Computed values

Task: estimate the r2SCAN result for Nb3 Ti1 in #225.
Answer: ħω_p (intraband, unscreened) 7.24 eV, lowest plasmon energy 10.33 eV, quasi-static Q$_{LSPR}$ (−ε$_{1}$/ε$_{2}$) at 633 nm 0.25, solar absorptivity of the opaque material 33 %, luminous transmittance T$_{lum}$ for a 10 nm thin film 26 % and interband ε$_{2}$ averaged over 800–2500 nm 30